DFT results

Within AM05, K2Li2Se4Ti (C222) is found to have a volume of the conventional unit cell (Z = 2) of 494.3 Å³.
Within rev-vdW-DF2, Cl2PdS2 (C2/m) is found to have a volume of the conventional unit cell of 207.4 Å³ and a number of atoms in the cell of 10.
Within r2SCAN+U, AlCrF4Li6O4 (P2/m) is found to have a volume of the conventional unit cell of 131.0 Å³ and a number of formula units Z of 1.
Cu3Fe (Cmcm) was studied in r2SCAN meta-GGA, where its volume of the conventional unit cell equals 188.6 Å³ and its number of atoms in the cell equals 16.
Within r2SCAN meta-GGA, Au5Y6Zn (Cmmm) is found to have a volume of the conventional unit cell (Z = 2) of 552.0 Å³.
SnGe2C4Si (Aem2) was studied in HSE06 hybrid DFT, where its volume of the conventional unit cell equals 394.5 Å³, its number of formula units Z equals 4 and its volume per atom equals 12.33 Å³.
CuAgCl2 (P4/mmm) was studied in DFT (PBE), where its volume of the conventional unit cell (4 atoms) equals 79.08 Å³.
Rh2VSn (I4/mmm) was studied in r2SCAN0, where its volume of the conventional unit cell equals 120.6 Å³, its number of formula units Z equals 2 and its volume per atom equals 15.07 Å³.
Within DFT (PBE), YTe (yttrium monotelluride) (P-6m2) is found to have a volume of the conventional unit cell (Z = 1) of 59.26 Å³.
AlLuS4Zn (I-4) was studied in PET-OMAD-S+D3(BJ) (machine-learned potential), where its volume of the conventional unit cell (Z = 2) equals 280.0 Å³.
Within DFT (PBE), SSeSn2Te2 (Pm) is found to have a volume of the conventional unit cell (6 atoms) of 187.4 Å³.
N2SrZn2 (P-3m1) was studied in SG4, where its volume of the conventional unit cell equals 66.20 Å³ and its number of formula units Z equals 1.
AgBi5Te2 (P-3m1) was studied in r2SCAN+rVV10, where its volume of the conventional unit cell (16 atoms) equals 535.5 Å³ and its volume per atom equals 33.47 Å³.
beta-IrTi (Pm-3m) was studied in DFT (PBEsol), where its volume of the conventional unit cell equals 29.35 Å³ and its number of formula units Z equals 1.
BIn (P-3m1) was studied in r2SCAN meta-GGA, where its volume of the conventional unit cell (Z = 36) equals 1259 Å³ and its volume per atom equals 17.48 Å³.
CsKO3Sn2 (C2) was studied in r2SCAN meta-GGA, where its volume of the conventional unit cell equals 672.9 Å³ and its number of formula units Z equals 4.